Simulation summary

At the r2SCAN meta-GGA level, MgY2O4 (#194) shows a net magnetic moment of 0.00 μB per formula unit.

At the r2SCAN meta-GGA level, MgTb2 (#139) (remark: 4f moments left out) shows a net magnetisation of 0.8 μB per formula unit.

At the r2SCAN+U level, FeNbI6 (Cm) (remark: the magnetic order is undecided) shows a total spin moment per formula unit of 0.00 μB.

At the r2SCAN meta-GGA level, B2 MnNi shows a magnetic moment per formula unit of 4.75 μB.

According to r2SCAN meta-GGA, Ag7FeO2 (#166) has a magnetic moment per formula unit of 0.00 μB.

At the DFT (PBE) level, ZnF2 (Fd-3m) shows a net magnetisation of 0.00 μB per formula unit.

At the r2SCAN meta-GGA level, TcBaO3 (#221) shows a magnetic moment of 0.00 μB/formula unit.

At the r2SCAN meta-GGA level, CdKAs3O6 (#143) shows a magnetic moment of 0.00 μB per formula unit.

According to revTPSS, Rh3Ce (#221) has a magnetic moment of 0.00 μB per formula unit.

At the r2SCAN+rVV10 level, Nb16RbSi4Te16 (#83) shows a magnetic moment per formula unit of 0.00 μB.

According to r2SCAN+U+rVV10, CrC3O6 (#15) has a total magnetic moment of 0.00 μB per formula unit.

At the r2SCAN meta-GGA level, WTaCsO6 (#46) shows a total spin moment of 0.00 μB per formula unit.

According to r2SCAN+rVV10, Np3NaCs4Se8 (#166) has a net moment per formula unit of 10.00 μB.

At the r2SCAN meta-GGA level, CuNi6Pt (#123) (remark: another spin order may be lower) shows a magnetic moment of 4.71 μB per formula unit.

According to r2SCAN meta-GGA, defect chalcopyrite manganese thiogallate has a total magnetic moment of 0.00 μB per formula unit.

According to PBE0, rock salt manganese(II) oxide (#225) has a magnetic moment of 0.00 μB/formula unit.

At the HSEsol level, europium(II) fluoride (#225) (remark: in its own antiferromagnetic order) shows a total spin moment of 0.00 μB per formula unit.

According to r2SCAN meta-GGA, η-Ni2Ti4O has a total spin moment per formula unit of 3.10 μB.

According to r2SCAN meta-GGA, HgSr3N (#221) has a magnetic moment per formula unit of 0.00 μB.

According to HSE06 hybrid DFT, Hf7CrZn4N4 (Cm) (remark: another spin order may be lower) has a total magnetic moment per formula unit of 1.83 μB.

According to r2SCAN meta-GGA, MnFe4Pd4Ni (P4mm) (remark: another spin order may be lower) has a total spin moment of 18.19 μB per formula unit.

At the r2SCAN+rVV10 level, Ni3CoS4 (#215) shows a net magnetic moment of 1.39 μB/formula unit.

At the r2SCAN meta-GGA level, NbSc2N3 (#164) shows a net magnetisation of 0.00 μB per formula unit.

According to HISS, Re3MnSr4Si4 (#121) (remark: not the ground state) has a total magnetic moment per formula unit of 5.89 μB.

At the r2SCAN meta-GGA level, chalcopyrite ZnSnP2 (I-42d) shows a net moment of 0.00 μB/formula unit.

At the rVV10 level, AgP2VS6 (P2/c) (remark: not the ground state) shows a net moment per formula unit of 2.0 μB.

According to r2SCAN meta-GGA, Sb2RuCoO6 (#99) (remark: another spin order may be lower) has a magnetic moment of 3.61 μB/formula unit.

At the r2SCAN+U+rVV10 level, ZnCo2MnO4 (Pm) shows a net magnetisation of 1.00 μB per formula unit.

At the r2SCAN meta-GGA level, CsSc4N2Te3 (P4/mmm) shows a magnetic moment of 0.00 μB per formula unit.

According to r2SCAN meta-GGA, HfCu2O3 (#185) has a net magnetic moment per f.u. of 0.00 μB.

At the r2SCAN+rVV10 level, Hf3InN2 (#194) shows a net magnetic moment of 0.00 μB per formula unit.

According to DFT (PBE), Ru3Cu (#221) (remark: another spin order may be lower) has a magnetic moment of 1.51 μB/formula unit.